- Mo host with In solute at T = 750 K: DFT-r2SCAN GB segregation free energy -0.892 eV, segregation energy at the most favourable site -1.208 eV, ΔV per solute atom 3.894 Å^3